DFT results

cubic caesium antimonide (Fm-3m) | HSE06+D3 | net magnetic moment per formula unit: 0.00 μB
hexagonal mercury(II) fluoride (P6_3mc) | PBE | net magnetic moment per formula unit: 0.00 μB
tetragonal silicon monoselenide (I4_1/amd) | HSE06 | net magnetic moment per formula unit: 0.00 μB
orthorhombic O12 V2 W3 (Pbcn) | HSE06 (remark: other calculations of this phase find no net moment) | net magnetic moment per formula unit: 4.00 μB
monoclinic F1 O10 Si3 Y3 (P2_1/c) | r2SCAN | net magnetic moment per formula unit: 0.00 μB
rhombohedral Mg1 O2 Ti1 (R3m) | r2SCANh | net magnetic moment per formula unit: 0.00 μB
tetragonal Co1 Hf1 In1 Pd1 (P4_2/mmc) | r2SCAN (remark: doubtful; another spin order may be lower) | net magnetic moment per formula unit: 1.43 μB
rhombohedral Mg2 S1 Se1 (R-3m) | r2SCAN+rVV10 | net magnetic moment per formula unit: 0.00 μB
rhombohedral sodium auride (R-3m) | PBEsol | net magnetic moment per formula unit: 0.00 μB
rhombohedral B2 Fe1 O6 Y1 (R-3) | HSE06 (remark: not the ground state) | net magnetic moment per formula unit: 5.0 μB
rhombohedral Co6 Fe1 Mo6 (R-3m) | PBE | net magnetic moment per formula unit: 0.00 μB
hexagonal Ge1 Nd2 Ni2 Si1 (P-6m2) | HSE06 (remark: another spin order may be lower) | net magnetic moment per formula unit: 7.47 μB